{"formula": "monoclinic palladium phosphide Pd5P2", "sg": "C2/c", "xc": "r2SCAN", "unit cell volume (Z = 4) [Å³]": 416.9}
{"formula": "rhombohedral gold copper oxide AuCu3O2", "sg": "R-3m", "xc": "SevenNet-l3i5 (machine-learned potential)", "conventional cell volume (hexagonal axes) [Å³]": 251.6, "number of formula units Z": 3}
{"formula": "orthorhombic Li2B2S5", "sg": "Cmcm", "xc": "r2SCAN", "unit-cell volume (36 atoms) [Å³]": 713.9}
{"formula": "Y2PtAu", "sg": "Amm2", "xc": "BEEF-vdW", "unit cell volume (8 atoms) [Å³]": 188.2}